* Ga2Sc5As2 (space group Cmce): r2SCAN volume of the conventional unit cell (36 atoms) 720.4 Å³
* SnGeTeS (space group R3m): r2SCAN+rVV10 volume of the conventional unit cell (hexagonal axes) 315.1 Å³, number of atoms in the cell 12
* silicon ditelluride (space group I4/mcm): PBEsol volume of the conventional unit cell (12 atoms) 299.3 Å³
* WZrGe (space group Ima2): LDA volume of the conventional unit cell 201.3 Å³, number of formula units Z 4